DFT results

In (R-3m) by r2SCAN meta-GGA => daylight transmission at 10 nm thickness 11 %, width of the photon-energy range with hyperbolic dispersion 0.00 eV, interband ε2 averaged over 800–2500 nm 15
Na3Hg2 (P42/mnm) by r2SCAN meta-GGA => daylight transmission at 10 nm thickness 58 %, width of the photon-energy range with hyperbolic dispersion 0.00 eV, interband ε2 averaged over 800–2500 nm 36